DFT results

| crystal | space group | system | method | remark | result |
|---|---|---|---|---|---|
| Al2(SO4)(OH)3Cl·6H2O | C2/c | - | r2SCAN+rVV10 | - | shear elastic modulus 19.2 GPa; Young's modulus 50.6 GPa; Poisson's ratio 0.32; calculated density 2.02 g/cc; bulk modulus under hydrostatic loading 44.8 GPa; Ranganathan–Ostoja-Starzewski anisotropy index 1.2 |
| Mg$_{2}$VO$_{4}$ | No. 141 | - | r2SCAN+U | - | 298 K rms displacement ⟨u_c²⟩^(1/2) of magnesium atoms 0.070 Å; u$_{rms}$ of Mg perpendicular to c at 298 K 0.072 Å; 298 K rms displacement ⟨u_c²⟩^(1/2) of vanadium atoms 0.054 Å; u$_{rms}$ of V perpendicular to c at 298 K 0.065 Å; 298 K rms displacement ⟨u_c²⟩^(1/2) of oxygen atoms 0.069 Å; u$_{rms}$ of O perpendicular to c at 298 K 0.074 Å |
| tetragonal spinel Mn$_{3}$O$_{4}$ | - | r2SCAN+U relaxed structure | CAM-B3LYP | - | calculated E$_{gap}$ 6.00 eV |
| Na$_{3}$Ca$_{3}$AlP$_{4}$ | No. 186 | - | r²SCAN | - | specific heat at constant volume at 298 K 0.739 J/(g K) |
| Mg$_{5}$Cu$_{4}$Ag | No. 123 | - | r²SCAN | - | ratio of absorption cross-section to particle volume for a small sphere suspended in water at wavelengths of 400 to 700 nm 11 μm²/μm³; ratio of absorption cross-section to particle volume for a small sphere suspended in water at wavelengths of 700 to 1350 nm 3.0 μm²/μm³ |
| RhTi3S6 | R-3 | - | r²SCAN | - | ε$_{1}$ at 633 nm 2.0; imaginary part of the dielectric constant at a wavelength of 633 nm 13 |
| SrMg$_{5}$ | No. 191 | - | SevenNet-l3i5 (machine-learned potential) | - | G$_{H}$ 13.61 GPa; Hill-averaged Young's modulus 35.35 GPa; C$_{11}$ 43.24 GPa; C$_{12}$ 21.42 GPa; C$_{13}$ 20.34 GPa; C$_{33}$ 54.22 GPa |
| Tl3AlCl6 | Cmc21, No. 36 | - | r2SCAN + SOC | - | spin splitting of the valence band 1 meV; CB spin splitting 98 meV; CB spin-splitting coefficient α 0.53 eV Å |
| Zr$_{2}$TaC$_{3}$ | No. 71 | - | HSE06 | doubtful: it includes the strain energy of another functional's geometry | ΔE$_{f}$ -0.96 eV atom⁻¹ |
| CuNiAuO4 | Imma | - | r2SCAN+U | - | Ni quadrupolar coupling constant C$_{Q}$ (absolute value) 22.5 MHz; highest Ni NQR frequency 11.3 MHz |
| Cd$_{2}$P$_{3}$I | No. 15 | - | HSE06 + SOC | - | intrinsic S at T = 900 K (DOS scattering model) -937 μV K⁻¹ |
| RbIn$_{2}$GaI$_{4}$ | No. 10 | - | GAM | - | atomic volume 48.1 Å3/atom |